Calculated properties

When NdPdP (P63/mmc) is calculated with r2SCAN meta-GGA, the Vzz at the P nucleus is -2.90 ×10²¹ V/m² and the EFG asymmetry parameter η at the P site is 0.00.
When Cs2MnF2Cl4 (I4/mmm) is calculated with PBEsol+DMFT, the largest screened d-shell local moment in the paramagnetic phase is 3.143 μ_B and the maximum equal-time d-shell moment is 3.333 μ_B.
We ran r2SCAN meta-GGA on SrHo2S4 (Pnma) (at 600 K) and found that its lattice thermal conductivity along the a axis is 0.81 W/m·K, its lattice thermal conductivity along the b axis is 1.9 W/m·K and its c-axis lattice thermal conductivity is 1.1 W/m·K.
When HfTaNbIr (F-43m) is calculated with rSCAN, the DOS near EF (about ±0.2 eV) is 0.843 states/eV per atom and the average band velocity magnitude at EF is 3.416 10⁵ m/s.